Computed values

InCsB$_{2}$N$_{2}$ (C2)
functional: r2SCAN+rVV10
cell volume (48 atoms): 1083 Å³

MoWGeSi$_{3}$ (Amm2)
functional: PBEsol
cell volume: 164.3 Å³
number of formula units Z: 2
volume per atom: 13.69 Å³

intermetallic LaPdAl (P$\bar{6}$m2)
functional: SevenNet-0 (machine-learned potential)
remark: doubtful: it relaxed to a cell whose proportions differ from the given one's by over 8%
cell volume: 69.43 Å³
number of formula units Z: 1

Al$_{31}$InSi$_{16}$Te$_{16}$ (P2)
functional: HSEsol
cell volume (64 atoms): 1666 Å³